According to rVV10, WNbS2Se2 in P3m1 (remark: without LO-TO splitting) has a highest phonon wavenumber at q = 0 (without LO–TO splitting) of 378 cm⁻¹. At the hybrid DFT (HSE06) level, Na2SnGeCl6 in R3 (in the unit cell of Na2SnGeBr6) (remark: doubtful: a control may not isolate what it is meant to, or may not be quite as described; without LO-TO splitting) shows a highest phonon wavenumber at q = 0 (without LO–TO splitting) of 312 cm⁻¹.